Crystal & Space group & Method & Remark & Magnetic moment [μB per formula unit] \\
\hline
CrW5Pt2 & P-4m2 & r²SCAN & another spin order may be lower & 2.20 \\